First-principles data

At the DFT-HSE06 level, Na3LaPu2Te6 (C2/m) shows a theoretical band gap of 1.44 eV. According to rev-vdW-DF2, Ca2MnBr6 (R-3, No. 148) has a volume per atom of 30.2 A^3/atom. At the DFT-r2SCAN level, Ca2Pd6As5 (I4/mmm, No. 139) shows a theoretical band gap of 0.00 eV. According to PET-MAD-S 1.6 (machine-learned potential), Cd5S2Se3 (I4/mmm, No. 139) has a volume per atom of 21.8 A^3/atom. At the DFT-r2SCAN level, SrAu5Si2 (Immm, No. 71) shows an Au 5d PDOS per atom integrated over occupied states of 9.7, a gold 5d band centre (filled states only, Fermi level at zero) of -4.93 eV, a Si 3p PDOS per atom integrated over occupied states of 3.3 and a silicon 3p band centre (filled states only, Fermi level at zero) of -3.91 eV. According to DFT-r2SCAN, K3Li2GaF9 (P-3m1) has a T_C of 145 K, a mean-field estimate of the ordering temperature of 364 K, a θ_CW of 364 K and a magnon bandwidth W of 972 meV. At the DFT-HSE06 level, TaW2S4 (C2/m, No. 12) shows a ΔE_f of -0.64 eV per atom. According to DFT-r2SCAN, BaSrAu2Sn (C2, No. 5) (Imm2 order with 100% unlike pairs) has a volume per atom of 29.0 A^3/atom. At the DFT-r2SCAN level, potassium sodalite (K4Al3Si3O12Cl) shows an EFG V_zz (K) of 0.56 ×10²¹ V/m², an asymmetry parameter of the electric field gradient at K of 0.00, a magnitude of C_Q(K) of 0.812 MHz, a highest pure quadrupole resonance frequency of potassium of 0.406 MHz, an EFG V_zz (Al) of -0.32 ×10²¹ V/m² and an asymmetry parameter of the electric field gradient at Al of 0.00. According to DFT-r2SCAN, Au5Zn2 (Ibam, No. 72) has a L* (CIELAB colour) of 87, an a* value of 1, a CIELAB b* of 4 and a C* value in CIELAB color space of 4. At the r2SCAN shifted to the HSE06 gap level, Cs2NpB2O7 (C2/c, No. 15) shows a photon energy at which the direct absorption coefficient reaches 1 μm⁻¹ of 4.61 eV, a theoretical offset of the absorption onset above the band gap of 0.84 eV, a photon energy at which the direct absorption coefficient reaches 10 μm⁻¹ of 4.71 eV, a coefficient of direct absorption for 589 nm light of 0.00 per μm and an ideal solar cell efficiency for a 0.5 μm thick absorber with direct absorption only of 0.0 %. According to DFT-r2SCAN, Na2N2O3·H2O (Pbcm) has a band-gap shift per unit pressure of -20.3 meV/GPa, a theoretical V(dE_g/dV) of 0.81 eV, a theoretical logarithmic volume derivative of the minimum direct bandgap of 0.87 eV and a bulk modulus B of 39.9 GPa. At the DFT-r2SCAN level, SrLaAgSi3 (Fmmm, No. 69) shows an EFG V_zz (Sr) of -1.20 ×10²¹ V/m², an asymmetry parameter of the electric field gradient at Sr of 0.45, a magnitude of C_Q(Sr) of 8.87 MHz, a highest pure quadrupole resonance frequency of strontium of 1.45 MHz, an EFG V_zz (La) of -1.39 ×10²¹ V/m² and an asymmetry parameter of the electric field gradient at La of 0.50. At the DFT-r2SCAN level, Heusler Ni2VAl shows a shear elastic modulus of 64.5 GPa, a Young's modulus E of 175 GPa, a negative ratio of transverse to axial strain of 0.36, a mass per unit volume of 6.83 g/cm^3, a bulk modulus B of 201 GPa and a universal anisotropy of 4.1. According to r2SCAN+rVV10, C16H20N8O8Zn (P-1, No. 2) has a compression modulus of 20 GPa. According to DFT-r2SCAN, Sc3RhIn3Si2 (P-62m, No. 189) has a volume per atom of 19.4 A^3/atom.